1. KF (Pm-3m): r²SCAN heat capacity C_v at 50 K 13.2 J/(mol K), heat capacity C_v at 100 K 31.8 J/(mol K), heat capacity C_v at 200 K 44.0 J/(mol K), heat capacity C_v at 298 K 47.0 J/(mol K), heat capacity C_v at 600 K 49.2 J/(mol K), heat capacity C_v at 1000 K 49.6 J/(mol K) [experiment: KF (Fm-3m): heat capacity 50 J/(mol K) (298 K)]
2. cubic ZnCo2Te4 (Fd-3m, No. 227): r²SCAN heat capacity C_v at 50 K 53.9 J/(mol K), heat capacity C_v at 100 K 115.5 J/(mol K), heat capacity C_v at 200 K 155.4 J/(mol K), heat capacity C_v at 298 K 165.2 J/(mol K), heat capacity C_v at 600 K 172.2 J/(mol K), heat capacity C_v at 1000 K 173.6 J/(mol K)
3. orthorhombic InSe2O5F (C2221, No. 20): r²SCAN heat capacity C_v at 50 K 41.4 J/(mol K), heat capacity C_v at 100 K 87.3 J/(mol K), heat capacity C_v at 200 K 144.9 J/(mol K), heat capacity C_v at 298 K 174.6 J/(mol K), heat capacity C_v at 600 K 207.9 J/(mol K), heat capacity C_v at 1000 K 217.8 J/(mol K)
4. monoclinic Rb3VO(CO3)(O2)2 (Cm, No. 8): r²SCAN heat capacity C_v at 50 K 81 J/(mol K), heat capacity C_v at 100 K 142 J/(mol K), heat capacity C_v at 200 K 203 J/(mol K), heat capacity C_v at 298 K 238 J/(mol K), heat capacity C_v at 600 K 289 J/(mol K), heat capacity C_v at 1000 K 309 J/(mol K)
5. rhombohedral La2TeF4 (R-3m, No. 166): r²SCAN heat capacity C_v at 50 K 45.5 J/(mol K), heat capacity C_v at 100 K 98.0 J/(mol K), heat capacity C_v at 200 K 144.9 J/(mol K), heat capacity C_v at 298 K 159.6 J/(mol K), heat capacity C_v at 600 K 170.8 J/(mol K), heat capacity C_v at 1000 K 172.9 J/(mol K)
6. monoclinic Cs4ZrO4 (P21/c, No. 14): r2SCAN+rVV10 heat capacity C_v at 50 K 95.4 J/(mol K), heat capacity C_v at 100 K 144.9 J/(mol K), heat capacity C_v at 200 K 183.6 J/(mol K), heat capacity C_v at 298 K 200.7 J/(mol K), heat capacity C_v at 600 K 216.9 J/(mol K), heat capacity C_v at 1000 K 221.4 J/(mol K)
7. tetragonal MgMn2F6 (P42/mnm, No. 136): r2SCAN+U heat capacity C_v at 50 K 31.5 J/(mol K), heat capacity C_v at 100 K 90.0 J/(mol K), heat capacity C_v at 200 K 162.9 J/(mol K), heat capacity C_v at 298 K 191.7 J/(mol K), heat capacity C_v at 600 K 215.1 J/(mol K), heat capacity C_v at 1000 K 221.4 J/(mol K)
8. SrAgSeF (P4/nmm): r²SCAN heat capacity C_v at 50 K 39.6 J/(mol K), heat capacity C_v at 100 K 70.4 J/(mol K), heat capacity C_v at 200 K 89.6 J/(mol K), heat capacity C_v at 298 K 94.8 J/(mol K), heat capacity C_v at 600 K 98.4 J/(mol K), heat capacity C_v at 1000 K 99.2 J/(mol K)
9. 2H-tantalum diselenide (TaSe2): r2SCAN+rVV10 heat capacity C_v at 50 K 21.3 J/(mol K), heat capacity C_v at 100 K 48.0 J/(mol K), heat capacity C_v at 200 K 66.0 J/(mol K), heat capacity C_v at 298 K 70.5 J/(mol K)
10. α-ThC2 (C2/c): r²SCAN heat capacity C_v at 50 K 14.7 J/(mol K), heat capacity C_v at 100 K 27.3 J/(mol K), heat capacity C_v at 200 K 46.2 J/(mol K), heat capacity C_v at 298 K 55.8 J/(mol K), heat capacity C_v at 600 K 66.6 J/(mol K), heat capacity C_v at 1000 K 71.1 J/(mol K) [experiment: heat capacity 56.7 J/(mol K) (α, 298 K)]
11. A-site-ordered perovskite CaCu3Mn4O12: r2SCAN+U heat capacity C_v at 50 K 26 J/(mol K), heat capacity C_v at 100 K 120 J/(mol K), heat capacity C_v at 200 K 282 J/(mol K), heat capacity C_v at 298 K 370 J/(mol K), heat capacity C_v at 600 K 460 J/(mol K), heat capacity C_v at 1000 K 484 J/(mol K)
12. trigonal BiMnInO6 (P-31c, No. 163): r2SCAN+U heat capacity C_v at 50 K 24.3 J/(mol K), heat capacity C_v at 100 K 63.9 J/(mol K), heat capacity C_v at 200 K 130.5 J/(mol K), heat capacity C_v at 298 K 169.2 J/(mol K), heat capacity C_v at 600 K 207.9 J/(mol K), heat capacity C_v at 1000 K 217.8 J/(mol K)
13. BaV3O8 (P21/m): r2SCAN+U heat capacity C_v at 50 K 47 J/(mol K), heat capacity C_v at 100 K 107 J/(mol K), heat capacity C_v at 200 K 182 J/(mol K), heat capacity C_v at 298 K 222 J/(mol K), heat capacity C_v at 600 K 271 J/(mol K), heat capacity C_v at 1000 K 288 J/(mol K)
14. monoclinic CrOSe (C2/m, No. 12): r²SCAN heat capacity C_v at 50 K 10.8 J/(mol K), heat capacity C_v at 100 K 29.4 J/(mol K), heat capacity C_v at 200 K 52.8 J/(mol K), heat capacity C_v at 298 K 62.7 J/(mol K), heat capacity C_v at 600 K 71.4 J/(mol K), heat capacity C_v at 1000 K 73.5 J/(mol K)
15. rhombohedral Y3RhO6 (R-3, No. 148): r²SCAN heat capacity C_v at 50 K 24 J/(mol K), heat capacity C_v at 100 K 76 J/(mol K), heat capacity C_v at 200 K 157 J/(mol K), heat capacity C_v at 298 K 197 J/(mol K), heat capacity C_v at 600 K 234 J/(mol K), heat capacity C_v at 1000 K 244 J/(mol K)
16. tetragonal MnGaAlSe4 (I-4, No. 82): r2SCAN+rVV10 heat capacity C_v at 50 K 56.0 J/(mol K), heat capacity C_v at 100 K 106.4 J/(mol K), heat capacity C_v at 200 K 148.4 J/(mol K), heat capacity C_v at 298 K 161.7 J/(mol K), heat capacity C_v at 600 K 171.5 J/(mol K), heat capacity C_v at 1000 K 173.6 J/(mol K)
17. cubic manganese (Mn) (P4132, No. 213): r²SCAN heat capacity C_v at 50 K 4.9 J/(mol K), heat capacity C_v at 100 K 14.4 J/(mol K), heat capacity C_v at 200 K 21.4 J/(mol K), heat capacity C_v at 298 K 23.2 J/(mol K), heat capacity C_v at 600 K 24.5 J/(mol K), heat capacity C_v at 1000 K 24.8 J/(mol K) [experiment: heat capacity 26.5 J/(mol K) (β, 293 K)]
18. trigonal MgInAlF6 (P312, No. 149): r²SCAN heat capacity C_v at 50 K 44.1 J/(mol K), heat capacity C_v at 100 K 86.4 J/(mol K), heat capacity C_v at 200 K 149.4 J/(mol K), heat capacity C_v at 298 K 181.8 J/(mol K), heat capacity C_v at 600 K 211.5 J/(mol K), heat capacity C_v at 1000 K 219.6 J/(mol K)
19. LiVPO4 (Cmcm): r2SCAN+U heat capacity C_v at 50 K 9.1 J/(mol K), heat capacity C_v at 100 K 38.5 J/(mol K), heat capacity C_v at 200 K 86.8 J/(mol K), heat capacity C_v at 298 K 115.5 J/(mol K), heat capacity C_v at 600 K 152.6 J/(mol K), heat capacity C_v at 1000 K 165.9 J/(mol K)
20. TlSrVO4 (P212121): r²SCAN heat capacity C_v at 50 K 45.5 J/(mol K), heat capacity C_v at 100 K 84.7 J/(mol K), heat capacity C_v at 200 K 121.8 J/(mol K), heat capacity C_v at 298 K 140.0 J/(mol K), heat capacity C_v at 600 K 162.4 J/(mol K), heat capacity C_v at 1000 K 170.1 J/(mol K)
21. beta-magnesium chloride (MgCl2): r2SCAN+rVV10 heat capacity C_v at 50 K 14.4 J/(mol K), heat capacity C_v at 100 K 39.3 J/(mol K), heat capacity C_v at 200 K 61.5 J/(mol K), heat capacity C_v at 298 K 68.4 J/(mol K), heat capacity C_v at 600 K 73.2 J/(mol K), heat capacity C_v at 1000 K 74.1 J/(mol K) [experiment: MgCl2 (chloromagnesite, R-3m): heat capacity 71.38 J/(mol K) (298 K)]
22. triclinic ordered GeSe0.875S0.125 (P-1, No. 2): r2SCAN+rVV10 heat capacity C_v at 50 K 19.2 J/(mol K), heat capacity C_v at 100 K 35.2 J/(mol K), heat capacity C_v at 200 K 45.2 J/(mol K), heat capacity C_v at 298 K 47.6 J/(mol K), heat capacity C_v at 600 K 49.4 J/(mol K), heat capacity C_v at 1000 K 49.6 J/(mol K)
23. trigonal thallium pyrovanadate (Tl4V2O7) (P-3m1, No. 164): r²SCAN heat capacity C_v at 50 K 120 J/(mol K), heat capacity C_v at 100 K 176 J/(mol K), heat capacity C_v at 200 K 234 J/(mol K), heat capacity C_v at 298 K 264 J/(mol K), heat capacity C_v at 600 K 303 J/(mol K), heat capacity C_v at 1000 K 316 J/(mol K)
24. orthorhombic Cd3TeS2 (Fdd2, No. 43): r2SCAN+rVV10 heat capacity C_v at 50 K 61.2 J/(mol K), heat capacity C_v at 100 K 101.4 J/(mol K), heat capacity C_v at 200 K 132.6 J/(mol K), heat capacity C_v at 298 K 141.6 J/(mol K), heat capacity C_v at 600 K 147.6 J/(mol K), heat capacity C_v at 1000 K 148.8 J/(mol K)